Computed values

Ti4Ni2As3 [Amm2, No. 38] by r2SCAN meta-GGA => total magnetic moment per formula unit 0.00 μB
Tl2CuTaTe4 [C2/c, No. 15] by r2SCAN+rVV10 => net moment 0.00 μB/formula unit
Hf3ZrO6 [Cmm2, No. 35] by DFT-LDA => total magnetic moment per formula unit 0.00 μB
AgNi2AlO4 [I-42m, No. 121] by LDA+U (remark: another spin order may be lower) => total spin moment per formula unit 4.0 μB